Compound & Symmetry & System & Functional & Strain perpendicular to the (0001) plane [%] \\
\hline
ordered Mg$_{0.5}$Zn$_{0.5}$O & P3m1, no. 156 & biaxial ε$_∥$ = -1.5%, (0001) plane & PBEsol & 1.659 \\